At the r²SCAN+D3(BJ) level, trigonal HfZrTiS₆ (#156) (+0.75% uniaxial strain along [11-20]) (remark: doubtful) shows an energy relative to the unstrained cell of 0.524 meV/atom and a uniaxial stress, positive in tension of 1.030 GPa. At the PBEsol level, ZnS (R3m) (+1.5% biaxial strain in the (0001) plane) shows an energy relative to the unstrained cell of 4.178 meV/atom and a mean in-plane stress, positive in tension of 2.280 GPa. According to PBEsol, GeSi2 (P-3m1) (+1% biaxial strain in the (0001) plane) has an energy relative to the unstrained cell of 2.589 meV/atom and a mean in-plane stress, positive in tension of 1.964 GPa. According to PET-MAD-S 1.6+D3(BJ) (machine-learned potential), tetragonal CdZnGeSe₄ (#82) (+2.4% uniaxial strain along [100], other dimensions held) has an energy relative to the unstrained cell of 3.042 meV/atom and a uniaxial stress, positive in tension of 1.538 GPa. At the HSE12 level, cubic Cu₃AsS₄ (#215) (+3% biaxial strain in the (111) plane) shows an energy relative to the unstrained cell of 14.19 meV/atom and a mean in-plane stress, positive in tension of 3.880 GPa. At the PBEsol level, monoclinic Ag₅SbS₄ (#12) (-1% uniaxial strain along [100]) shows an energy relative to the unstrained cell of 0.440 meV/atom and a uniaxial stress, positive in tension of -0.713 GPa. According to r2SCAN, monoclinic La₆AgAuO₁₂ (#12) (-4.5% biaxial strain in the (001) plane) has an energy relative to the unstrained cell of 55.12 meV/atom and a mean in-plane stress, positive in tension of -12.93 GPa. According to PET-OMAD-S (machine-learned potential), orthorhombic Nb₄Al (#69) (+1.5% uniaxial strain along [001]) has an energy relative to the unstrained cell of 1.296 meV/atom and a uniaxial stress, positive in tension of 1.579 GPa. According to vdW-DF3-opt1, hexagonal calcium telluride (#194) (+1.5% uniaxial strain along [1-100]) has an energy relative to the unstrained cell of 1.178 meV/atom and a uniaxial stress, positive in tension of 0.803 GPa. At the PBEsol+D3(BJ) level, tetragonal ordered In₀.₂₅Ga₀.₂₅Al₀.₅N (#111) (-1% biaxial strain in the (001) plane) shows an energy relative to the unstrained cell of 1.895 meV/atom and a mean in-plane stress, positive in tension of -2.340 GPa. At the MACE-MPA-0 (machine-learned potential) level, β-tungsten diphosphide (+4.5% shear strain between [010] and [100]) shows an energy relative to the unstrained cell of 10.18 meV/atom and a shear stress of 4.961 GPa. According to MACE-MPA-0 (machine-learned potential), tetragonal Zr₄PtCu (#97) (+2% biaxial strain in the (100) plane) has an energy relative to the unstrained cell of 5.288 meV/atom and a mean in-plane stress, positive in tension of 2.045 GPa. According to LDA, Ba4SeTe3 (Pmmm) (-1.6% biaxial strain in the (001) plane) has an energy relative to the unstrained cell of 4.866 meV/atom and a mean in-plane stress, positive in tension of -1.169 GPa. At the r2SCAN level, CdZnSSe (R3m) (-3% uniaxial strain along [0001]) shows an energy relative to the unstrained cell of 6.225 meV/atom and a uniaxial stress, positive in tension of -2.661 GPa. At the LDA level, monoclinic ordered MgSnSe₁.₅Te₀.₅ (#8) (-2% biaxial strain in the (100) plane) shows an energy relative to the unstrained cell of 5.356 meV/atom and a mean in-plane stress, positive in tension of -1.829 GPa. At the PET-OMat-S (machine-learned potential) level, rhombohedral PuCo₃ (#166) (+1.5% biaxial strain in the (0001) plane) shows an energy relative to the unstrained cell of 5.283 meV/atom and a mean in-plane stress, positive in tension of 3.820 GPa. At the r²SCAN+D3(BJ) level, GePTe3 (R-3) (+3% biaxial strain in the (0001) plane, other dimensions held) (remark: doubtful: it relaxed to a cell whose proportions differ from the given one's by over 8%) shows an energy relative to the unstrained cell of 10.61 meV/atom and a mean in-plane stress, positive in tension of 1.626 GPa. At the PET-OMat-S (machine-learned potential) level, rhombohedral Al₆Si₅ (#167) (+1% uniaxial strain along [0001]) shows an energy relative to the unstrained cell of 0.848 meV/atom and a uniaxial stress, positive in tension of 1.379 GPa. At the LAK level, rhombohedral InAlO₃ (#160) (-1.2% biaxial strain in the (11-20) plane) shows an energy relative to the unstrained cell of 3.752 meV/atom and a mean in-plane stress, positive in tension of -4.013 GPa. According to PBEsol, monoclinic MgSbSe₂I (#12) (+1.6% uniaxial strain along [100], other dimensions held) has an energy relative to the unstrained cell of 1.117 meV/atom and a uniaxial stress, positive in tension of 0.820 GPa. At the PBEsol level, Mg2YSbO6 (R3) (+1.2% shear strain between [0001] and [1-100]) shows an energy relative to the unstrained cell of 0.444 meV/atom and a shear stress of 1.000 GPa. At the GFN1-xTB (tight binding) level, Al5Ga3P4As4 (P1) (-4.5% uniaxial strain along [100], other dimensions held) shows an energy relative to the unstrained cell of 16.02 meV/atom and a uniaxial stress, positive in tension of -6.818 GPa. At the PBEsol level, trigonal InGaBP₃ (#156) (-1% biaxial strain in the (0001) plane) shows an energy relative to the unstrained cell of 2.247 meV/atom and a mean in-plane stress, positive in tension of -1.784 GPa. According to PBEsol, A-type Y2O3 (P-3m1) (+5.4% shear strain between [0001] and [11-20]) has an energy relative to the unstrained cell of 10.52 meV/atom and a shear stress of 4.693 GPa.